Computed values

| Crystal | Space group | Case | Theory | Result |
|---|---|---|---|---|
| Co5Ge | Cmmm | - | r2SCAN+DMFT at 600 K with a fixed double counting | share of the density of states projected onto magnetic ions at the poorer gap edge in dynamical mean-field theory (0 if there is no gap or a wide band sets it) 0.00 % |
| Na2Ni3(PO4)2(OH)2 | C2/m | - | r2SCAN+DMFT at 600 K | share of the density of states projected onto magnetic ions at the poorer gap edge in dynamical mean-field theory (0 if there is no gap or a wide band sets it) 52 % |
| YFeSi | P4/nmm | double counting: fixed, bands: r2scan, kelvin: 600 | r2SCAN+DMFT at 600 K with a fixed double counting | share of the density of states projected onto magnetic ions at the poorer gap edge in dynamical mean-field theory (0 if there is no gap or a wide band sets it) 0.00 % |
| Ru5PdGa6 | Immm | - | PBEsol+DMFT at 600 K with a fixed double counting | share of the density of states projected onto magnetic ions at the poorer gap edge in dynamical mean-field theory (0 if there is no gap or a wide band sets it) 0.00 % |
| ScFeAl2 | Cmcm | double counting: fixed, bands: pbesol, kelvin: 600 | PBEsol+DMFT at 600 K with a fixed double counting | share of the density of states projected onto magnetic ions at the poorer gap edge in dynamical mean-field theory (0 if there is no gap or a wide band sets it) 0.00 % |
| Co2Ga3 | P-3m1 | - | r2SCAN+DMFT at 600 K with a fixed double counting | share of the density of states projected onto magnetic ions at the poorer gap edge in dynamical mean-field theory (0 if there is no gap or a wide band sets it) 0.00 % |
| Ti3Ni4As4 | Pm | - | r2SCAN+DMFT at 600 K with a fixed double counting | share of the density of states projected onto magnetic ions at the poorer gap edge in dynamical mean-field theory (0 if there is no gap or a wide band sets it) 0.00 % |
| Mn2SiB2 | Cmmm | - | PBEsol+DMFT at 600 K with a fixed double counting | share of the density of states projected onto magnetic ions at the poorer gap edge in dynamical mean-field theory (0 if there is no gap or a wide band sets it) 0.00 %; DMFT lasting moment m averaged over the Mn sites 0.98 Bohr magnetons |
| Fe5Ga2B2 | Cmce | - | r2SCAN+DMFT at 600 K with a fixed double counting | share of the density of states projected onto magnetic ions at the poorer gap edge in dynamical mean-field theory (0 if there is no gap or a wide band sets it) 0.00 % |
| Zr3Co2Pd2Sn3 | I-4m2 | j: 0.3, double counting: fixed, bands: r2scan, kelvin: 600 | r2SCAN+DMFT at 600 K with J = 0.3 eV and a fixed double counting | share of the density of states projected onto magnetic ions at the poorer gap edge in dynamical mean-field theory (0 if there is no gap or a wide band sets it) 0.00 % |
| Co3Cu5 | R-3m | double counting: fixed, bands: pbesol, kelvin: 600 | PBEsol+DMFT at 600 K with a fixed double counting | share of the density of states projected onto magnetic ions at the poorer gap edge in dynamical mean-field theory (0 if there is no gap or a wide band sets it) 0.00 % |
| V3GeC | Cmcm | double counting: fixed, bands: r2scan, kelvin: 600 | r2SCAN+DMFT at 600 K with a fixed double counting | share of the density of states projected onto magnetic ions at the poorer gap edge in dynamical mean-field theory (0 if there is no gap or a wide band sets it) 0.00 % |
| ZrTa2C3 | P-3m1 | double counting: fixed, bands: pbesol, kelvin: 600 | PBEsol+DMFT at 600 K with a fixed double counting | share of the density of states projected onto magnetic ions at the poorer gap edge in dynamical mean-field theory (0 if there is no gap or a wide band sets it) 0.00 % |
| ordered V3As0.5P0.5 | Pm-3 | double counting: fixed, bands: r2scan, kelvin: 600 | r2SCAN+DMFT at 600 K with a fixed double counting | share of the density of states projected onto magnetic ions at the poorer gap edge in dynamical mean-field theory (0 if there is no gap or a wide band sets it) 0.00 % |
| cubic SrVO3 | Pm-3m | double counting: following, bands: r2scan, kelvin: 600 | r2SCAN+DMFT at 600 K | share of the density of states projected onto magnetic ions at the poorer gap edge in dynamical mean-field theory (0 if there is no gap or a wide band sets it) 0.00 % |
| Mn2Co3Si | P6_3/mmc | double counting: fixed, bands: r2scan, kelvin: 600 | r2SCAN+DMFT at 600 K with a fixed double counting | share of the density of states projected onto magnetic ions at the poorer gap edge in dynamical mean-field theory (0 if there is no gap or a wide band sets it) 0.00 %; DMFT lasting moment m averaged over the Mn sites 3.29 Bohr magnetons |
| Sc6Rh7Al16 | Fm-3m | - | PBEsol+DMFT at 600 K with a fixed double counting | share of the density of states projected onto magnetic ions at the poorer gap edge in dynamical mean-field theory (0 if there is no gap or a wide band sets it) 0.00 % |
| ThFe2B2 | P6_222 | - | PBEsol+DMFT at 600 K with a fixed double counting | share of the density of states projected onto magnetic ions at the poorer gap edge in dynamical mean-field theory (0 if there is no gap or a wide band sets it) 0.00 % |
| Mn2AlC | P6_3/mmc | - | r2SCAN+DMFT at 600 K with a fixed double counting | share of the density of states projected onto magnetic ions at the poorer gap edge in dynamical mean-field theory (0 if there is no gap or a wide band sets it) 0.00 % |